First-principles data

zinc-blende InP (F-43m)
functional: PBE
unit cell volume (8 atoms): 210.7 Å³

La₄Th₂C₃ (P3̄m1, No. 164)
functional: r2SCAN+rVV10
unit cell volume (9 atoms): 235.5 Å³

CuInXeBr₄ (P3, No. 143)
functional: r2SCAN+rVV10
unit cell volume (Z = 6): 1307 Å³
volume per atom: 31.13 Å³

CuAlTe₂ (I4̄2d, No. 122)
functional: optB88-vdW
unit cell volume: 448.4 Å³
number of formula units Z: 4

GaAlSb₂ (R3m, No. 160)
functional: PBEsol
unit cell volume (hexagonal axes): 346.1 Å³
number of formula units Z: 3

double perovskite Ca₂MgOsO₆
functional: r²SCAN
unit cell volume: 228.8 Å³
number of formula units Z: 2

Nb₂S₂SeTe (P3m1, No. 156)
functional: LDA
unit cell volume: 123.8 Å³
number of formula units Z: 1

Pt₅PdAg₂ (Fmmm, No. 69)
functional: PBEsol
remark: doubtful: it relaxed to a cell whose proportions differ from the given one's by over 8%
unit cell volume: 489.3 Å³
number of atoms in the cell: 32